{"formula": "PrNiGa", "sg": "Pnma", "xc": "r²SCAN", "cell volume V (Z = 4) [Å³]": 230.9}
{"formula": "CoAgGa2", "sg": "Amm2", "xc": "MACE-MPA-0 (machine-learned potential)", "cell volume V (Z = 2) [Å³]": 135.8}
{"formula": "CdZn₃As₂I₂", "sg": "C2", "xc": "HSE", "cell volume V (16 atoms) [Å³]": 472.0}
{"formula": "TiMnCoSn", "sg": "R3̄m", "xc": "GGA-PBEsol", "cell volume V (hexagonal axes, 24 atoms) [Å³]": 322.6}